SCAN+rVV10 run on RuZr in R-3m finished: conventional cell volume (hexagonal axes, 6 atoms) = 102.7 Å³
LDA run on Na2LiSb in P63/mmc finished: conventional cell volume (Z = 2) = 193.3 Å³
r2SCAN+U run on K2Ni(CO3)(PO4) in P21/m finished: conventional cell volume (Z = 2) = 347.8 Å³, volume per atom = 14.49 Å³
PBE run on Fe3Co2Pt in Cmmm finished: conventional cell volume = 149.4 Å³, number of formula units Z = 2